DFT results

r2SCAN meta-GGA predicts that tetragonal La2CrC2 (space group #136) has a states at the Fermi level per eV per atom of its element (La 5d) of 0.22, a states at the Fermi level per eV per atom of its element (La 4f) of 0.054, a states at the Fermi level per eV per atom of its element (Cr 3d) of 0.51 and a states at the Fermi level per eV per atom of its element (C 2p) of 0.074.

r2SCAN+rVV10 gives monoclinic AgAuSe (space group #4) a states at the Fermi level per eV per atom of its element (Ag 4d) of 0.004, a states at the Fermi level per eV per atom of its element (Au 5d) of 0.012 and a states at the Fermi level per eV per atom of its element (Se 4p) of 0.019.

r2SCAN meta-GGA predicts that hexagonal NiZn15 (space group #187) has a states at the Fermi level per eV per atom of its element (Ni 3d) of 0.27 and a states at the Fermi level per eV per atom of its element (Zn 3d) of 0.004.

r2SCAN meta-GGA predicts that monoclinic La3In2Ga4 (space group #12) has a states at the Fermi level per eV per atom of its element (La 5d) of 0.79, a states at the Fermi level per eV per atom of its element (La 4f) of 0.061, a states at the Fermi level per eV per atom of its element (In 5s) of 0.007, a states at the Fermi level per eV per atom of its element (In 5p) of 0.18, a states at the Fermi level per eV per atom of its element (Ga 4s) of 0.010 and a states at the Fermi level per eV per atom of its element (Ga 4p) of 0.20.

r2SCAN meta-GGA predicts that Ca2AgAu3Al4 (space group P-4m2) has a states at the Fermi level per eV per atom of its element (Ca 3d) of 0.47, a states at the Fermi level per eV per atom of its element (Ag 4d) of 0.066, a states at the Fermi level per eV per atom of its element (Au 5d) of 0.093 and a states at the Fermi level per eV per atom of its element (Al 3p) of 0.55.

r2SCAN meta-GGA predicts that hexagonal V4AuGeC2 (space group #187) has a states at the Fermi level per eV per atom of its element (V 3d) of 1.01, a states at the Fermi level per eV per atom of its element (Au 5d) of 0.27, a states at the Fermi level per eV per atom of its element (Ge 4s) of 0.057, a states at the Fermi level per eV per atom of its element (Ge 4p) of 0.29 and a states at the Fermi level per eV per atom of its element (C 2p) of 0.086.

r2SCAN meta-GGA predicts that Ca13In6F43 (space group R3) has a states at the Fermi level per eV per atom of its element (Ca 3d) of 0.005, a states at the Fermi level per eV per atom of its element (In 5s) of 0.63, a states at the Fermi level per eV per atom of its element (In 5p) of 0.017 and a states at the Fermi level per eV per atom of its element (F 2p) of 0.030.

r2SCAN meta-GGA gives Ti2PdCu (space group P4/mmm) a states at the Fermi level per eV per atom of its element (Ti 3d) of 1.08, a states at the Fermi level per eV per atom of its element (Pd 4d) of 0.27 and a states at the Fermi level per eV per atom of its element (Cu 3d) of 0.16.

r2SCAN meta-GGA gives monoclinic Ag3Au6In (space group #11) a states at the Fermi level per eV per atom of its element (Ag 4d) of 0.042, a states at the Fermi level per eV per atom of its element (Au 5d) of 0.083, a states at the Fermi level per eV per atom of its element (In 5s) of 0.16 and a states at the Fermi level per eV per atom of its element (In 5p) of 0.36.

r2SCAN meta-GGA predicts that DyIrSi (space group Pnma) has a states at the Fermi level per eV per atom of its element (Dy 5d) of 0.39, a states at the Fermi level per eV per atom of its element (Ir 5d) of 0.31 and a states at the Fermi level per eV per atom of its element (Si 3p) of 0.22.

r2SCAN meta-GGA predicts that trigonal CaScNi2Ge2 (space group #164) has a states at the Fermi level per eV per atom of its element (Ca 3d) of 0.29, a states at the Fermi level per eV per atom of its element (Sc 3d) of 0.50, a states at the Fermi level per eV per atom of its element (Ni 3d) of 0.59, a states at the Fermi level per eV per atom of its element (Ge 4s) of 0.009 and a states at the Fermi level per eV per atom of its element (Ge 4p) of 0.44.

r2SCAN meta-GGA predicts that LaCu4P2 (space group R-3m) has a states at the Fermi level per eV per atom of its element (La 5d) of 0.49, a states at the Fermi level per eV per atom of its element (La 4f) of 0.055, a states at the Fermi level per eV per atom of its element (Cu 3d) of 0.038 and a states at the Fermi level per eV per atom of its element (P 3p) of 0.075.

r2SCAN meta-GGA gives orthorhombic MoPdPt (space group #62) a states at the Fermi level per eV per atom of its element (Mo 4d) of 1.05, a states at the Fermi level per eV per atom of its element (Pd 4d) of 0.30 and a states at the Fermi level per eV per atom of its element (Pt 5d) of 0.39.

r2SCAN meta-GGA predicts that NbV8W3 (space group P3m1) has a states at the Fermi level per eV per atom of its element (Nb 4d) of 0.30, a states at the Fermi level per eV per atom of its element (V 3d) of 0.55 and a states at the Fermi level per eV per atom of its element (W 5d) of 0.30.

r2SCAN meta-GGA gives cubic Laves phase dysprosium dialuminide a states at the Fermi level per eV per atom of its element (Dy 5d) of 1.13 and a states at the Fermi level per eV per atom of its element (Al 3p) of 0.38.

r2SCAN meta-GGA predicts that monoclinic Y2Ir2Ge (space group #15) has a states at the Fermi level per eV per atom of its element (Y 4d) of 0.79, a states at the Fermi level per eV per atom of its element (Ir 5d) of 0.41, a states at the Fermi level per eV per atom of its element (Ge 4s) of 0.037 and a states at the Fermi level per eV per atom of its element (Ge 4p) of 0.34.

r2SCAN meta-GGA predicts that Zr2VGa2 (space group P4/mbm) has a states at the Fermi level per eV per atom of its element (Zr 4d) of 0.39, a states at the Fermi level per eV per atom of its element (V 3d) of 0.33, a states at the Fermi level per eV per atom of its element (Ga 4s) of 0.003 and a states at the Fermi level per eV per atom of its element (Ga 4p) of 0.10.

r2SCAN meta-GGA predicts that Cs2PaTe3O12 (space group R-3m) has a states at the Fermi level per eV per atom of its element (Pa 6d) of 0.045, a states at the Fermi level per eV per atom of its element (Pa 5f) of 0.19, a states at the Fermi level per eV per atom of its element (Te 5s) of 0.15, a states at the Fermi level per eV per atom of its element (Te 5p) of 0.016 and a states at the Fermi level per eV per atom of its element (O 2p) of 0.047.

r2SCAN meta-GGA gives Dy2Zn17 (space group P63/mmc) a states at the Fermi level per eV per atom of its element (Dy 5d) of 0.74 and a states at the Fermi level per eV per atom of its element (Zn 3d) of 0.006.

r2SCAN meta-GGA gives tetragonal LaGdOs2P2O2 (space group #99) a states at the Fermi level per eV per atom of its element (O 2p) of 0.012.

r2SCAN meta-GGA predicts that YAu4Sn2 (space group R-3m) has a states at the Fermi level per eV per atom of its element (Y 4d) of 0.81, a states at the Fermi level per eV per atom of its element (Au 5d) of 0.11, a states at the Fermi level per eV per atom of its element (Sn 5s) of 0.054 and a states at the Fermi level per eV per atom of its element (Sn 5p) of 0.58.

r2SCAN meta-GGA predicts that rhombohedral Ag7BiSe6 (space group #146) has a states at the Fermi level per eV per atom of its element (Ag 4d) of 0.29, a states at the Fermi level per eV per atom of its element (Bi 6s) of 0.18, a states at the Fermi level per eV per atom of its element (Bi 6p) of 0.095 and a states at the Fermi level per eV per atom of its element (Se 4p) of 1.07.

r2SCAN meta-GGA gives orthorhombic YSc3In4 (space group #51) a states at the Fermi level per eV per atom of its element (Y 4d) of 0.52, a states at the Fermi level per eV per atom of its element (Sc 3d) of 0.65, a states at the Fermi level per eV per atom of its element (In 5s) of 0.036 and a states at the Fermi level per eV per atom of its element (In 5p) of 0.12.

r2SCAN meta-GGA gives orthorhombic La3PdGa10 (space group #47) a states at the Fermi level per eV per atom of its element (La 5d) of 0.55, a states at the Fermi level per eV per atom of its element (La 4f) of 0.082, a states at the Fermi level per eV per atom of its element (Pd 4d) of 0.12, a states at the Fermi level per eV per atom of its element (Ga 4s) of 0.041 and a states at the Fermi level per eV per atom of its element (Ga 4p) of 0.19.